Calculated properties

r2SCAN+rVV10 run on Ag2ZnSnTe2S2 (Fmm2) finished: density of states at the Fermi level with spin-orbit coupling = 0.05 per eV per atom
DFT (r2SCAN) run on Ni8Si2Sb (C2/m, monoclinic) finished: density of states at the Fermi level with spin-orbit coupling = 0.67 per eV per atom
DFT (r2SCAN) run on Zr6InBi (Amm2) finished: density of states at the Fermi level with spin-orbit coupling = 0.68 per eV per atom
DFT (r2SCAN) run on Ta2RhB2 (P4/mbm, tetragonal) finished: density of states at the Fermi level with spin-orbit coupling = 0.51 per eV per atom, binding energy per atom relative to free atoms (SOC included) = 7.25 eV/atom
DFT (r2SCAN) run on TiPtP (Pnma, orthorhombic) finished: density of states at the Fermi level with spin-orbit coupling = 0.23 per eV per atom, binding energy per atom relative to free atoms (SOC included) = 5.37 eV/atom
DFT (r2SCAN) run on MgNiIrAl (F-43m, cubic) finished: density of states at the Fermi level with spin-orbit coupling = 0.38 per eV per atom, binding energy per atom relative to free atoms (SOC included) = 4.65 eV/atom
r2SCAN+U+rVV10 run on CuRuI6 (C2/m, monoclinic) finished: density of states at the Fermi level with spin-orbit coupling = 0.83 per eV per atom
DFT (r2SCAN) run on TiWCo6 (Cmmm, orthorhombic) finished: density of states at the Fermi level with spin-orbit coupling = 0.51 per eV per atom, binding energy per atom relative to free atoms (SOC included) = 5.01 eV/atom